| formula | space group | functional | result |
|---|---|---|---|
| Ru2AuGa3 | #123 | r²SCAN | ε2^inter(0.5 eV) 32; ε2^inter(0.75 eV) 26; ε2^inter(1 eV) 24; ε2^inter(1.25 eV) 16; ε2^inter(1.5 eV) 18; ε2^inter(2 eV) 17 |
| Mn3Pt | #139 | r²SCAN | ε2^inter(0.5 eV) 57; ε2^inter(0.75 eV) 33; ε2^inter(1 eV) 26; ε2^inter(1.25 eV) 22; ε2^inter(1.5 eV) 20; ε2^inter(2 eV) 17 |
| Ca6Mg23 | #225 | r²SCAN | ε2^inter(0.5 eV) 178; ε2^inter(0.75 eV) 80; ε2^inter(1 eV) 46; ε2^inter(1.25 eV) 29; ε2^inter(1.5 eV) 21; ε2^inter(2 eV) 11 |
| La2Sc2Bi2P | I4/mmm | r2SCAN+rVV10 | ε2^inter(3 eV) 12; ε2^inter(5 eV) 11 |
| Zr6CoZn | #139 | r²SCAN | ε2^inter(3 eV) 16; ε2^inter(5 eV) 9.0 |
| CrMn2Ru | Fm-3m | r²SCAN | ε2^inter(3 eV) 27; ε2^inter(5 eV) 11 |
| Ti4ZnGaC2 | #187 | r²SCAN | ε2^inter(3 eV) 13; ε2^inter(5 eV) 11 |
| CaLa2As3 | P-3m1 | r2SCAN+rVV10 | ε2^inter(3 eV) 6.0; ε2^inter(5 eV) 7.4 |
| La3Rh7Sn2 | #166 | r²SCAN | ε2^inter(3 eV) 15; ε2^inter(5 eV) 7.9 |
| TaNb | #227 | r²SCAN | ε2^inter(0.5 eV) 7.3; ε2^inter(0.75 eV) 5.0; ε2^inter(1 eV) 6.6; ε2^inter(1.25 eV) 8.6; ε2^inter(1.5 eV) 8.9; ε2^inter(2 eV) 9.9 |
| Au8Zn2Al | #12 | r²SCAN | ε2^inter(3 eV) 7.7; ε2^inter(5 eV) 4.4 |
| Ba2Au4ZnSn3 | #115 | r²SCAN | ε2^inter(0.5 eV) 37; ε2^inter(0.75 eV) 28; ε2^inter(1 eV) 30; ε2^inter(1.25 eV) 22; ε2^inter(1.5 eV) 19; ε2^inter(2 eV) 18 |
| La2Mg4CuAg | #38 | r²SCAN | ε2^inter(3 eV) 5.5; ε2^inter(5 eV) 4.8 |
| ZrTi2AuN | #123 | r²SCAN | ε2^inter(0.5 eV) 25; ε2^inter(0.75 eV) 25; ε2^inter(1 eV) 38; ε2^inter(1.25 eV) 27; ε2^inter(1.5 eV) 26; ε2^inter(2 eV) 21 |
| BaPt2AlSn | #11 | r²SCAN | ε2^inter(3 eV) 8.5; ε2^inter(5 eV) 6.5 |
| Pd8Ga2B | #12 | r²SCAN | ε2^inter(0.5 eV) 91; ε2^inter(0.75 eV) 50; ε2^inter(1 eV) 31; ε2^inter(1.25 eV) 24; ε2^inter(1.5 eV) 22; ε2^inter(2 eV) 19 |
| Cu3Sn | #166 | r²SCAN | ε2^inter(3 eV) 10; ε2^inter(5 eV) 6.7 |
| CaY2Cu6 | #191 | r²SCAN | ε2^inter(0.5 eV) 95; ε2^inter(0.75 eV) 42; ε2^inter(1 eV) 35; ε2^inter(1.25 eV) 24; ε2^inter(1.5 eV) 17; ε2^inter(2 eV) 8.8 |
| Sr2RhPtGa4 | #38 | r²SCAN | ε2^inter(0.5 eV) 53; ε2^inter(0.75 eV) 37; ε2^inter(1 eV) 31; ε2^inter(1.25 eV) 26; ε2^inter(1.5 eV) 20; ε2^inter(2 eV) 11 |
| CaRuSb2 | P4/nmm | r²SCAN | ε2^inter(0.5 eV) 12; ε2^inter(0.75 eV) 12; ε2^inter(1 eV) 22; ε2^inter(1.25 eV) 32; ε2^inter(1.5 eV) 23; ε2^inter(2 eV) 13 |
| YZnSi | #194 | r²SCAN | ε2^inter(0.5 eV) 8.0; ε2^inter(0.75 eV) 5.9; ε2^inter(1 eV) 5.9; ε2^inter(1.25 eV) 9.5; ε2^inter(1.5 eV) 13; ε2^inter(2 eV) 16 |
| CaYbC2Br | #2 | r²SCAN | ε2^inter(0.5 eV) 7.5; ε2^inter(0.75 eV) 15; ε2^inter(1 eV) 8.0; ε2^inter(1.25 eV) 5.7; ε2^inter(1.5 eV) 3.9; ε2^inter(2 eV) 1.7 |
| ZrMn4P2 | #136 | r²SCAN | ε2^inter(3 eV) 14; ε2^inter(5 eV) 10 |
| LaNi2Si2N | #139 | r²SCAN | ε2^inter(3 eV) 9.5; ε2^inter(5 eV) 6.4 |